DFT results

* TlPr(SeO3)2 in C2/c: r²SCAN electron mass (at 9° from the normal to the bc plane) 1.0 m_e, electron mass (along b) 1.1 m_e, electron mass (at 9° from c) 2.3 m_e
* cubic OsSi in Pm-3m: r²SCAN absorption of a small sphere in water (400 to 700 nm) 5.9 μm²/μm³, absorption of a small sphere in water (700 to 1350 nm) 14 μm²/μm³
* Fe8Al3 in R-3m, spins ferromagnetic: GGA-PBEsol density of states within about 0.4 eV of the Fermi level 0.831 states/eV per atom, spin polarisation near the Fermi level -20.18 %, largest spin moment on one atom 2.335 μB
* monoclinic SrYPd2Bi3 in P2_1/m: r²SCAN energy of formation -0.8 eV/atom
* tetragonal AuAsTe2 in P4/mmm: r2SCAN+rVV10 energy of formation 0.0 eV/atom
* trigonal PbPa2O6 in P-3m1: r²SCAN nearest neighbours (Pa–O) 2.04 Å, nearest neighbours (Pb–O) 2.57 Å
* tetragonal CuRu2O6 in P4_2/mnm: r2SCAN+U mean Bader basin volume (Cu) 8.5 Å³, mean Bader basin volume (Ru) 9.8 Å³, mean Bader basin volume (O) 10.8 Å³
* tetragonal Y4TiRh5 in P4/mmm: r²SCAN reflectance (450 nm) 39 %, reflectance (550 nm) 41 %, reflectance (633 nm) 48 %, reflectance (650 nm) 51 %
* orthorhombic Cs2TiSe3 in Cmcm: GGA-PBEsol lowest optical phonon at the zone centre (negative if imaginary) 32.21 cm⁻¹
* monoclinic C11H18O4 in P2_1: r2SCAN+rVV10 calculated band gap 4.9 eV
* SbSeBr in Pnma: r2SCAN+rVV10 electron density of states mass 1.1 m_e, effective density of conduction states at 300 K 2.8e+19 per cm³, distance to the next conduction band 0.00 eV, hole mass 0.87 m_e, hole density of states mass 1.3 m_e, effective density of valence states at 300 K 3.7e+19 per cm³
* tetragonal HgF in I4/mmm, under an applied pressure of 1 GPa: RS-DDH calculated band gap 2.7 eV
* Zn11AlSn in C2/m: r²SCAN interband ε2 (3 eV) 7.3, interband ε2 (5 eV) 1.6
* tetragonal Cs8Po in I4/m, wavelength: 555, thickness: 200: r2SCAN, from the optical spectrum plasma energy of the free electrons 1.64 eV
* Ni11Pd6Au4 in C2/m, (001) surface: RPBE (remark: on (001), next to Ni) barrier to splitting gaseous O2 in RPBE 1.14 eV, transition-state energy for splitting O2 in RPBE 1.14 eV
* tetragonal Pd3Sb in I4/mmm: r²SCAN states at the Fermi level 0.26 per eV per atom